First-principles data

We ran r²SCAN on a complex of a lanthanum-for-hafnium substitution and a zirconium-for-hafnium substitution (LaHf–ZrHf) in ferroelectric orthorhombic HfO2 and found that its transition level ε(0/−) measured from the VBM is 0.15 eV.